Simulation summary

Formula  Symmetry  Method  Result
Hf6CuP2  P-62m  DFT (r2SCAN)  Hf 5d electron count per atom (filled states) 3.1; mean energy of the filled hafnium 5d states measured from the Fermi level -2.00 eV; Cu 3d electron count per atom (filled states) 9.5; mean energy of the filled copper 3d states measured from the Fermi level -4.09 eV; P 3p electron count per atom (filled states) 3.7; mean energy of the filled phosphorus 3p states measured from the Fermi level -4.17 eV
Rb2SnO2  P-1  DFT (r2SCAN)  Rb 4p electron count per atom (filled states) 5.9; band center ε_4p − E_VBM of occupied Rb states -11.22 eV; Sn 5s electron count per atom (filled states) 1.3; band center ε_5s − E_VBM of occupied Sn states -5.09 eV; Sn 5p electron count per atom (filled states) 1.5; band center ε_5p − E_VBM of occupied Sn states -2.58 eV
La4Ru2Au  Cc  DFT (r2SCAN)  La 5d electron count per atom (filled states) 2.1; mean energy of the filled lanthanum 5d states measured from the Fermi level -1.96 eV; La 4f electron count per atom (filled states) 0.2; mean energy of the filled lanthanum 4f states measured from the Fermi level -1.75 eV; Ru 4d electron count per atom (filled states) 7.4; mean energy of the filled ruthenium 4d states measured from the Fermi level -1.98 eV
Y2CuIn  Fm-3m  DFT (r2SCAN)  In 5p electron count per atom (filled states) 2.7; mean energy of the filled indium 5p states measured from the Fermi level -1.89 eV
Ba5Si2As  I4/mcm  DFT (r2SCAN)  Ba 5p electron count per atom (filled states) 6.0; mean energy of the filled barium 5p states measured from the Fermi level -14.41 eV; Si 3p electron count per atom (filled states) 4.0; mean energy of the filled silicon 3p states measured from the Fermi level -1.64 eV; As 4s electron count per atom (filled states) 1.8; mean energy of the filled arsenic 4s states measured from the Fermi level -10.12 eV
BaMg2Ag2In2  R-3m  DFT (r2SCAN)  Ba 5p electron count per atom (filled states) 6.0; mean energy of the filled barium 5p states measured from the Fermi level -13.95 eV; Ag 4d electron count per atom (filled states) 9.8; mean energy of the filled silver 4d states measured from the Fermi level -5.09 eV; In 5s electron count per atom (filled states) 1.6; mean energy of the filled indium 5s states measured from the Fermi level -5.27 eV
ZrSnTe  P4/nmm  DFT (r2SCAN)  Zr 4d electron count per atom (filled states) 3.1; mean energy of the filled zirconium 4d states measured from the Fermi level -2.76 eV; Sn 5s electron count per atom (filled states) 1.3; mean energy of the filled tin 5s states measured from the Fermi level -8.03 eV; Sn 5p electron count per atom (filled states) 2.8; mean energy of the filled tin 5p states measured from the Fermi level -3.57 eV
SrTbAuTe3  Cmcm  r²SCAN+rVV10  Tb 5d electron count per atom (filled states) 2.0; Au 5d electron count per atom (filled states) 9.8; band center ε_5d − E_VBM of occupied Au states -4.43 eV; Te 5s electron count per atom (filled states) 1.8; band center ε_5s − E_VBM of occupied Te states -11.35 eV; Te 5p electron count per atom (filled states) 4.8
Cu3SnO4  I-42m  r²SCAN+U  O 2p electron count per atom (filled states) 5.1; mean energy of the filled oxygen 2p states measured from the Fermi level -4.61 eV
BaHgSn  P6_3/mmc  DFT (r2SCAN)  Ba 5p electron count per atom (filled states) 6.0; mean energy of the filled barium 5p states measured from the Fermi level -14.31 eV; Hg 5d electron count per atom (filled states) 9.9; mean energy of the filled mercury 5d states measured from the Fermi level -7.95 eV; Sn 5s electron count per atom (filled states) 1.7; mean energy of the filled tin 5s states measured from the Fermi level -7.30 eV
LaYUO6  P-31c  DFT (r2SCAN)  U 6d electron count per atom (filled states) 1.7; band center ε_6d − E_VBM of occupied U states -2.96 eV; U 5f electron count per atom (filled states) 2.4; band center ε_5f − E_VBM of occupied U states -1.63 eV; O 2p electron count per atom (filled states) 4.7; band center ε_2p − E_VBM of occupied O states -1.78 eV
CaRhSn3  I4mm  DFT (r2SCAN)  Rh 4d electron count per atom (filled states) 8.6; mean energy of the filled rhodium 4d states measured from the Fermi level -2.57 eV; Sn 5s electron count per atom (filled states) 1.5; mean energy of the filled tin 5s states measured from the Fermi level -7.26 eV; Sn 5p electron count per atom (filled states) 2.8; mean energy of the filled tin 5p states measured from the Fermi level -2.96 eV
C18H13F3INO2  P-1  r²SCAN+rVV10  C 2p electron count per atom (filled states) 2.6; band center ε_2p − E_VBM of occupied C states -5.22 eV; H 1s electron count per atom (filled states) 0.7; band center ε_1s − E_VBM of occupied H states -5.66 eV; O 2p electron count per atom (filled states) 4.1; band center ε_2p − E_VBM of occupied O states -4.63 eV
EuGa2  Imma  DFT (r2SCAN)  Eu 5d electron count per atom (filled states) 1.7; mean energy of the filled europium 5d states measured from the Fermi level -3.12 eV; Eu 4f electron count per atom (filled states) 6.8; mean energy of the filled europium 4f states measured from the Fermi level -0.48 eV; Ga 4s electron count per atom (filled states) 1.0; mean energy of the filled gallium 4s states measured from the Fermi level -6.71 eV
Sc3RhIr2Sn3  P-62m  DFT (r2SCAN)  Sn 5s electron count per atom (filled states) 1.4; mean energy of the filled tin 5s states measured from the Fermi level -8.03 eV; Sn 5p electron count per atom (filled states) 2.9; mean energy of the filled tin 5p states measured from the Fermi level -3.22 eV
Cu5Zn2Ge  I4/mmm  DFT (r2SCAN)  Ge 4p electron count per atom (filled states) 3.5; mean energy of the filled germanium 4p states measured from the Fermi level -4.29 eV
LaRh3Cu2  P6/mmm  DFT (r2SCAN)  Cu 3d electron count per atom (filled states) 9.6; mean energy of the filled copper 3d states measured from the Fermi level -3.10 eV
CsAs3O8  C2/c  DFT (r2SCAN)  Cs 5p electron count per atom (filled states) 6.0; band center ε_5p − E_VBM of occupied Cs states -5.70 eV; As 4s electron count per atom (filled states) 0.6; band center ε_4s − E_VBM of occupied As states -9.56 eV; As 4p electron count per atom (filled states) 1.2; band center ε_4p − E_VBM of occupied As states -5.42 eV
C10H12Cl2CuN4O2  P-1  r²SCAN+rVV10  Cu 3d electron count per atom (filled states) 9.3; band center ε_3d − E_VBM of occupied Cu states -2.19 eV; C 2p electron count per atom (filled states) 2.7; band center ε_2p − E_VBM of occupied C states -5.38 eV; O 2p electron count per atom (filled states) 5.0; band center ε_2p − E_VBM of occupied O states -4.35 eV
AgBiFe2O6(O2)  P1  r²SCAN+U  Ag 4d electron count per atom (filled states) 9.2; band center ε_4d − E_VBM of occupied Ag states -4.11 eV; Bi 6s electron count per atom (filled states) 1.7; band center ε_6s − E_VBM of occupied Bi states -8.41 eV; Bi 6p electron count per atom (filled states) 1.2; band center ε_6p − E_VBM of occupied Bi states -4.12 eV
Zn4B6O13  I-43m  DFT (r2SCAN)  Zn 3d electron count per atom (filled states) 9.9; band center ε_3d − E_VBM of occupied Zn states -4.08 eV; B 2p electron count per atom (filled states) 1.1; band center ε_2p − E_VBM of occupied B states -5.75 eV; O 2p electron count per atom (filled states) 5.1; band center ε_2p − E_VBM of occupied O states -3.27 eV
Rh6Zn5Ga  Cmmm  DFT (r2SCAN)  Ga 4p electron count per atom (filled states) 2.4; mean energy of the filled gallium 4p states measured from the Fermi level -3.80 eV
HoGa3  Pm-3m  DFT (r2SCAN)  Ho 5d electron count per atom (filled states) 2.5; mean energy of the filled holmium 5d states measured from the Fermi level -2.77 eV; Ga 4s electron count per atom (filled states) 1.1; mean energy of the filled gallium 4s states measured from the Fermi level -6.12 eV; Ga 4p electron count per atom (filled states) 1.9; mean energy of the filled gallium 4p states measured from the Fermi level -3.32 eV
La2SiTe  P6_3/mmc  r²SCAN+rVV10  La 5d electron count per atom (filled states) 1.9; La 4f electron count per atom (filled states) 0.1; mean energy of the filled lanthanum 4f states measured from the Fermi level -1.16 eV; Si 3p electron count per atom (filled states) 3.2; mean energy of the filled silicon 3p states measured from the Fermi level -0.77 eV; Te 5s electron count per atom (filled states) 1.7